formula & symmetry & case & method & remark & result \\
\hline
TiPt2Cu & I4/mmm & - & DFT-PBEsol & - & ΔH$_f$ -0.8 eV atom⁻¹ \\
K2NaGaAs2 & Ibam & - & r2SCAN+SOC & - & valence-band spin splitting 0.00 meV; valence-band linear Rashba/Dresselhaus spin-splitting coefficient 0.00 eV Å; magnitude of the conduction-band spin splitting 0.00 meV; spin-splitting coefficient α for conduction electrons 0.00 eV Å \\
monoclinic CsRb$_3$K$_2$I$_6$ & C2/m & - & r2SCAN shifted to the HSE06 gap+SOC & - & zero-frequency electronic refractive index 1.71; high-frequency dielectric constant 2.91; refractive index n (λ = 589 nm) 1.75; long-wavelength birefringence 0.001; optical anisotropy Δn (589 nm) 0.002; Abbe no. 26 \\
Im-3m V(100) on Pnnm In4Se3(010) & - & - & r2SCAN+rVV10 & - & shortest distance across the interface 2.42 Å; interface dipole -0.26 eV \\
largely disordered PbTa on top of amorphous Al$_2$O$_3$, interfacial oxygen 4.5 nm⁻² & - & - & r2SCAN with HSE06 band edges & a learned potential made the glass; doubtful & Schottky barrier height for holes 3.961 eV \\
Na2MnRh2S6 & C2/m & - & DFT-r2SCAN & - & manganese 3d occupation number per atom 5.2; band center ε_3d − E$_{VBM}$ of occupied Mn states -3.39 eV; rhodium 4d occupation number per atom 7.8; band center ε_4d − E$_{VBM}$ of occupied Rh states -2.34 eV; sulfur 3p occupation number per atom 4.6; band center ε_3p − E$_{VBM}$ of occupied S states -3.11 eV \\
P63/mmc Nb2GaC(0001) on P42/mnm TaO2(110) & - & - & r2SCAN+rVV10 & - & work of separation (WoS) 3.05 J m-2; shortest distance across the interface 1.97 Å; Φ(Nb$_2$GaC) − Φ(TaO$_2$) 0.55 eV \\
crystalline NbZrC$_2$ on top of amorphous HfO$_2$ & - & - & DFT-r2SCAN & a learned potential made the glass; this method failed its lab check & effective work function 4.095 eV \\
Mg2VWO6 & P1 & - & r2SCAN+U & - & magnitude of the V spin magnetic moment with spin-orbit coupling 1.54 μ_B; magnitude of the W spin magnetic moment with spin-orbit coupling 0.42 μ_B; total m$_s$ (with SOC) 2.97 μB per formula unit \\
dolomite-type barium titanium borate & R$\bar{3}$ & Be incorporated on the B sublattice (BeB) & r2SCAN with HSE06 band edges & further charges may be stable; The perfect crystal gains by a distortion that a defect or a carrier set off in another calculation, so it is probably unstable at 0 K, and these numbers are for the undistorted form & number of unpaired electrons per defect of charge +2 1; number of unpaired electrons per defect of charge 0 1; number of unpaired electrons per defect of charge -1 0.00 \\
triclinic C$_{24}$H$_{24}$MnN$_6$O$_4$ & P$\bar{1}$ & - & r2SCAN+rVV10 & - & elastic stiffness C44 13.1 GPa; elastic stiffness C55 9.7 GPa; elastic stiffness C66 10.9 GPa; elastic stiffness C14 0.5 GPa; elastic stiffness C15 0.1 GPa; elastic stiffness C16 -10.9 GPa \\
orthorhombic Ba$_3$Sn$_2$Ge$_2$ & Immm & - & DFT-r2SCAN & - & density of states at the Fermi energy including spin-orbit interaction 0.58 per eV per atom \\
cubic Ta$_2$Ni$_{21}$B$_6$ & Fm$\bar{3}$m & silicon dissolved at low concentration & DFT-r2SCAN & it replaces Ta; with a chemical potential of -1.81 eV for the replaced atom & dissolution energy from the elemental solute -1.53 eV \\
monoclinic Rb$_3$FeO$_3$ & C2/m & - & r2SCAN+U shifted to the HSE06 gap & - & zero-frequency electronic refractive index 1.76; high-frequency dielectric constant 3.09; refractive index n (λ = 589 nm) 1.80; long-wavelength birefringence 0.091; optical anisotropy Δn (589 nm) 0.110; Abbe no. 24 \\
monoclinic AuNi$_3$In & C2/m & - & TM & - & N(E) within ~0.4 eV of E$_F$ 1.038 states/eV per atom \\
cubic PtIn$_6$Ge$_2$O$_9$ & Fm$\bar{3}$m & Sb incorporated on the Ge sublattice (SbGe), in the growth that favours it most & r2SCAN with HSE06 band edges & - & E$_f$(q = +1, E$_F$ = E$_{VBM}$) 1.57 eV; E$_f$(q = 0, E$_F$ = E$_{VBM}$) 3.42 eV; E$_f$(q = -1, E$_F$ = E$_{VBM}$) 5.06 eV \\
Pb2(BO3)Br & P321 & O vacancy, in the growth that favours it most & r2SCAN with HSE06 band edges & further charges may be stable & E$_f$(q = +2, E$_F$ = E$_{VBM}$) -2.01 eV; E$_f$(q = +1, E$_F$ = E$_{VBM}$) 0.38 eV; E$_f$(q = 0, E$_F$ = E$_{VBM}$) 2.50 eV \\
orthorhombic BaP$_4$Te$_2$ & Pnma & Te-site vacancy (VTe), site 4c at 0.44 0.25 0.44 & DD-RSH-CAM & - & donor level (+/0) above E$_v$ 0.23 eV; donor level (+/0) below E$_c$ 1.49 eV; transition level (0/2−) above E$_v$ 1.41 eV; transition level (0/2−) below E$_c$ 0.31 eV \\
triclinic Sr$_2$La$_2$MgRuO$_8$(010) slab & P$\bar{1}$ & outermost layer half a plane of O, subsurface SrLa, O, O, MgRuO$_2$, O, O, SrLa, 2 O, SrLa, O, O, MgRuO$_2$, O, O, SrLa, 2 O and SrLa & DFT-r2SCAN & - & local magnetic moment of the topmost Ru atoms 1.45 μ_B \\
rhombohedral Au$_3$InSn$_3$ & R$\bar{3}$ & - & DFT-r2SCAN & - & ε$_2$^inter(0.5 eV) 129; ε$_2$^inter(0.75 eV) 89; ε$_2$^inter(1 eV) 65; ε$_2$^inter(1.25 eV) 43; ε$_2$^inter(1.5 eV) 34; ε$_2$^inter(2 eV) 21 \\
orthorhombic InSiP$_3$ & Pnma & O incorporated on the P sublattice (OP), site 4c at 0.13 0.25 0.1 & DFT-HSE06 & - & donor level (+/0) above E$_v$ 0.49 eV; donor level (+/0) below E$_c$ 0.01 eV \\
tetragonal Ti$_4$Nb$_2$GaAlH$_2$ & I4/mmm & - & DFT-PBEsol & - & net magnetic moment μ 0.0 Bohr magnetons per atom \\
monoclinic SbB$_3$O$_6$ & C2 & at 300 K & DFT-r2SCAN & - & median group speed of heat-carrying modes in the direction of best heat conduction 3.5 km/s \\
tetragonal Mg$_9$In$_2$Al & P4/mmm & - & DFT-r2SCAN & - & indium 5s occupation number per atom 1.7; centre of gravity of the occupied In 5s states with respect to the Fermi energy -5.61 eV; indium 5p occupation number per atom 3.5; centre of gravity of the occupied In 5p states with respect to the Fermi energy -2.51 eV; aluminum 3p occupation number per atom 3.5; centre of gravity of the occupied Al 3p states with respect to the Fermi energy -2.42 eV \\
hexagonal HfTa$_2$C$_3$ & P6$_3$/mcm & - & DFT-r2SCAN & - & volume 11 A^3/atom \\
monoclinic C$_4$H$_{12}$AgNS$_5$ & Cc & - & r2SCAN and r2SCAN+rVV10 & signs depend on the cell's orientation & Pockels coefficient r$_{42}$ 0.60 pm/V; Pockels coefficient r$_{51}$ -0.47 pm/V; Pockels coefficient r$_{13}$ -0.38 pm/V; Pockels coefficient r$_{62}$ -0.10 pm/V \\
hexagonal InAl$_3$Te$_4$ & P6$_3$mc & - & r2SCAN+rVV10 & - & bulk modulus B 25 GPa \\
ZrO2 & P42/nmc & interstitial Ti & r2SCAN with HSE06 band edges & further charges may be stable & emission FWHM at 300 K for hole capture in charge state +2 0.62 eV \\
monoclinic CuAlTeSe & Cc & Se-site vacancy (VSe), in the growth that favours it most & r2SCAN with HSE06 band edges & - & E$_f$(q = +2, E$_F$ = E$_{VBM}$) 2.01 eV; E$_f$(q = +1, E$_F$ = E$_{VBM}$) 3.01 eV; E$_f$(q = 0, E$_F$ = E$_{VBM}$) 2.46 eV; E$_f$(q = -1, E$_F$ = E$_{VBM}$) 3.63 eV; E$_f$(q = -2, E$_F$ = E$_{VBM}$) 5.33 eV; E$_f$(q = -3, E$_F$ = E$_{VBM}$) 8.20 eV \\
rhombohedral Cs$_6$OCl$_4$ & R$\bar{3}$c & holes & HSE06+SOC & The holes are so heavy that they may hop rather than move in bands, which the calculation assumes & thermoelectric power at 300 K and a carrier density of 1e+18 cm⁻³ 804 μV/K; thermoelectric power at 300 K and a carrier density of 1e+19 cm⁻³ 606 μV/K; thermoelectric power at 300 K and a carrier density of 1e+20 cm⁻³ 407 μV/K; thermoelectric power at 300 K and a carrier density of 1e+21 cm⁻³ 205 μV/K \\
SiO$_2$ glass & - & native O interstitial (O$_{i}$), mean over sites & DFT-HSE06 & this method failed its lab check; a learned potential made the glass; HSE06 spreads holes too much in silica & effective correlation energy U_eff at q = 0 3.14 eV; effective correlation energy U_eff at q = -1 0.38 eV \\
hexagonal Zr$_4$B$_2$TeSe & P$\bar{6}$m2 & - & N12 & - & theoretical E$_g$ 0.0 eV \\